[r2SCAN+D4] tetragonal PoAlGaTe4 (I-4) (remark: doubtful): CBM effective mass = 0.46 m_0
[r²SCAN] SrTiSi2O7 (Cmcm): CBM effective mass = 4.50 m_0
[r²SCAN] Li2YBiS4 (P2/m): CBM effective mass = 0.45 m_0
[r2SCAN+U] triclinic Fe2InSnO6 (P1): CBM effective mass = 0.33 m_0